Computed values

Y3Ga5(010) surface (Pnma, no. 62), top layer YGa3, then Ga; r²SCAN; vacuum work function: 4.0 eV
Sr7CaMnFe7O24 (R3m); HSE; largest absolute integrated magnetization in any Fe atomic sphere: 3.61 μ_B; largest absolute integrated magnetization in any Mn atomic sphere: 2.86 μ_B